DFT results

Formula, Space group, Method, Result
Ir2VSi, "P4/mmm, #123", r2SCAN, elastic constant (C11) 542 GPa; elastic constant (C12) 91.9 GPa; elastic constant (C13) 144 GPa; elastic constant (C33) 464 GPa; elastic constant (C44) 143 GPa; elastic constant (C66) 109 GPa
MgAl2B6, P6/mmm, SCAN, density of states within about 0.2 eV of the Fermi level 0.085 states/eV per atom